orthorhombic NaBa₃Y₃Si₆O₂₀ in #40 by r²SCAN -> electron occupation of the 2p subshell per oxygen atom 5.2, barycentre of the filled part of the O 2p band referenced to the valence band edge Ev -2.03 eV
NaTlHg2Cl8 in P-1 by r2SCAN+rVV10 -> electron occupation of the 6s subshell per thallium atom 1.1, barycentre of the filled part of the Tl 6s band referenced to the valence band edge Ev -5.86 eV, electron occupation of the 6p subshell per thallium atom 1.3, electron occupation of the 5d subshell per mercury atom 9.9, barycentre of the filled part of the Hg 5d band referenced to the valence band edge Ev -5.28 eV, electron occupation of the 3p subshell per chlorine atom 5.5
orthorhombic scandium hafnium nickel silicide Sc₂HfNi₄Si₄ in #71 by r²SCAN -> electron occupation of the 3d subshell per scandium atom 2.0, Sc 3d-band center vs. EF (occupied states) -2.43 eV, electron occupation of the 5d subshell per hafnium atom 3.3, Hf 5d-band center vs. EF (occupied states) -2.64 eV, electron occupation of the 3d subshell per nickel atom 8.9, Ni 3d-band center vs. EF (occupied states) -2.34 eV
monoclinic indium chromium fluoride InCrF₃ in #12 by r2SCAN+U+rVV10 -> electron occupation of the 2p subshell per fluorine atom 5.6, barycentre of the filled part of the F 2p band referenced to the valence band edge Ev -6.00 eV
monoclinic rubidium potassium hafnium oxide RbKHfO₃ in #15 by r²SCAN -> electron occupation of the 2p subshell per oxygen atom 5.1, barycentre of the filled part of the O 2p band referenced to the valence band edge Ev -1.26 eV
monoclinic La₄CoAg intermetallic in #11 by r²SCAN -> electron occupation of the 5d subshell per lanthanum atom 2.3, La 5d-band center vs. EF (occupied states) -1.32 eV, electron occupation of the 4f subshell per lanthanum atom 0.1, La 4f-band center vs. EF (occupied states) -1.16 eV, electron occupation of the 3d subshell per cobalt atom 7.9, Co 3d-band center vs. EF (occupied states) -1.61 eV
Ta5Mn in Cmmm by r²SCAN -> electron occupation of the 5d subshell per tantalum atom 4.1, Ta 5d-band center vs. EF (occupied states) -1.89 eV, electron occupation of the 3d subshell per manganese atom 5.7, Mn 3d-band center vs. EF (occupied states) -2.27 eV
Au4Zn3Ga in I4/mmm by r²SCAN -> electron occupation of the 5d subshell per gold atom 9.7, Au 5d-band center vs. EF (occupied states) -5.29 eV, electron occupation of the 3d subshell per zinc atom 10, Zn 3d-band center vs. EF (occupied states) -8.05 eV, electron occupation of the 4s subshell per gallium atom 1.5, Ga 4s-band center vs. EF (occupied states) -7.00 eV
Y2CuAgSn2 in Pm by r²SCAN -> electron occupation of the 5s subshell per tin atom 1.4, Sn 5s-band center vs. EF (occupied states) -7.66 eV, electron occupation of the 5p subshell per tin atom 3.3, Sn 5p-band center vs. EF (occupied states) -2.30 eV
monoclinic Sr₂Pd₂Ag₃ intermetallic in #12 by r²SCAN -> electron occupation of the 4d subshell per palladium atom 9.6, Pd 4d-band center vs. EF (occupied states) -2.59 eV, electron occupation of the 4d subshell per silver atom 9.9, Ag 4d-band center vs. EF (occupied states) -4.79 eV
tetragonal BaYAg₂ intermetallic in #123 by r²SCAN -> electron occupation of the 5p subshell per barium atom 6.0, Ba 5p-band center vs. EF (occupied states) -14.28 eV, electron occupation of the 4d subshell per yttrium atom 2.2, Y 4d-band center vs. EF (occupied states) -1.86 eV, electron occupation of the 4d subshell per silver atom 9.8, Ag 4d-band center vs. EF (occupied states) -5.09 eV
NiRhIr4 in P4/mmm by r²SCAN -> electron occupation of the 3d subshell per nickel atom 8.8, Ni 3d-band center vs. EF (occupied states) -2.00 eV, electron occupation of the 4d subshell per rhodium atom 8.2, Rh 4d-band center vs. EF (occupied states) -3.29 eV, electron occupation of the 5d subshell per iridium atom 7.8, Ir 5d-band center vs. EF (occupied states) -3.91 eV